{"compound": "Cu/InGaAs₂(001) interface", "method": "r²SCAN with HSE06 band edges", "remark": "this method failed a lab check: a barrier's change between two contacts on one III–V crystal; this method failed a lab check: a barrier's change between two nitrides or other such compounds on Si or Ge", "electron barrier [eV]": 0.0638, "hole barrier [eV]": 0.455}
{"compound": "CaMgSi", "space_group": "Pnma", "method": "DFT (r2SCAN)", "mean phonon frequency (Ca) [cm-1]": 161, "mean phonon frequency (Mg) [cm-1]": 225, "mean phonon frequency (Si) [cm-1]": 227}